Computed values

formula  space group  theory  result
KMg2BiTe  Pnma  HSE06+D3  unit-cell volume 613.4 Å³; number of atoms in the cell 20; volume per atom 30.67 Å³
V2CSn MAX phase  -  DFT (PBEsol)  unit cell volume (Z = 2) 105.2 Å³
Y2Pt3Si  R-3m  DFT (r2SCAN)  unit-cell volume (hexagonal axes, 18 atoms) 323.8 Å³
LiTi2Cl6  C2  r2SCAN+U+rVV10  unit cell volume 789.5 Å³; number of atoms in the cell 36